[r2SCAN+U] Na4VO4 (space group P-1): principal EFG component Vzz at the V site = -6.14 ×10²¹ V/m², EFG asymmetry (V) = 0.56, magnitude of CQ(V) = 7.72 MHz, highest nuclear quadrupole resonance frequency of vanadium = 1.60 MHz
[DFT-r2SCAN] Y3ZrN4 (space group Cmmm): 450 nm reflectance = 22 %, 550 nm reflectance = 11 %, 633 nm reflectance = 2 %, 650 nm reflectance = 1 %